Q: What does r2SCAN+rVV10 give for Cs2BIBr6 (space group C2/c, No. 15)?
A: The magnetic moment is 0.00 μB per atom.